- NbNiRuZn (F-43m, No. 216): r2SCAN 4d-projected local density of states at the Fermi level per eV per niobium atom 0.87, 3d-projected local density of states at the Fermi level per eV per nickel atom 0.79, 4d-projected local density of states at the Fermi level per eV per ruthenium atom 0.51, 3d-projected local density of states at the Fermi level per eV per zinc atom 0.015